Computed values

crystal	symmetry	method	magnetic moment [μB/formula unit]
Ba3 Br1 N4 Re1	Pnma	r²SCAN+rVV10	0.00
F3 O1 V1	I-4	DFT (r2SCAN)	0.00